Computed values

hybrid DFT (HSE06) run on Al2SSe2 in No. 8 finished: calculated minimum direct band gap = 2.276 eV
DFT (PBEsol) run on CsSrBr3 in No. 62 finished: calculated minimum direct band gap = 4.303 eV
hybrid DFT (HSE06) run on Pb5ZnSe6 in No. 12, ε = +3% along [001], all other strain components zero finished: calculated minimum direct band gap = 1.224 eV
DFT (PBEsol) run on BaSrMgTe3 in Cmcm, on the lattice of BaCaMgTe3 finished: calculated minimum direct band gap = 1.393 eV
r²SCAN0 run on K5H4F in No. 166, under +1.2% shear between [0001] and [11-20] finished: calculated minimum direct band gap = 5.735 eV
evGW0@r²SCAN run on TlTaF8 in Amm2 finished: calculated minimum direct band gap = 5.496 eV, optical transition energy (median) = 13.93 eV
hybrid DFT (HSE06) run on ordered ZnS0.25Se0.75 in No. 156, 3 GPa finished: calculated minimum direct band gap = 2.626 eV
DD-RSH-CAM run on YCd2PO6 in No. 148 finished: calculated minimum direct band gap = 4.849 eV
DFT (PBEsol) run on ordered Mg0.5Cd0.5S in No. 8 finished: calculated minimum direct band gap = 2.005 eV
hybrid DFT (HSE06) run on PbGe2Si5 in No. 25 finished: calculated minimum direct band gap = 0.721 eV
DFT (r2SCAN) run on KNaAu2S2 in No. 38 finished: calculated minimum direct band gap = 2.413 eV
r²SCAN0 run on AlBSb2 in P-4m2 finished: calculated minimum direct band gap = 1.552 eV
DFT (LDA) run on CsKNb2O6 in No. 38 finished: calculated minimum direct band gap = 3.507 eV
DD-PBE0 run on AlBr2I in P-1, at 6 GPa finished: calculated minimum direct band gap = 4.432 eV
GW (G0W0@PBEsol) run on C7H3F2N in P21/m finished: calculated minimum direct band gap = 6.243 eV
hybrid DFT (HSE06) run on double perovskite Ca3WO6, under +1.5% shear between [100] and [010] finished: calculated minimum direct band gap = 4.904 eV